DFT results

r²SCAN+rVV10 run on K3AcNp2S6 (potassium actinium neptunium sulfide) (space group C2/m) finished: absolute value of the spin moment μ_S at the Np site (SOC included) = 3.52 μB, net spin magnetisation including spin-orbit coupling = 7.74 μB per formula unit
r²SCAN+rVV10 run on Br3Eu2SbSr (space group P4/mmm) finished: absolute value of the spin moment μ_S at the Eu site (SOC included) = 6.86 μB, net spin magnetisation including spin-orbit coupling = 13.95 μB per formula unit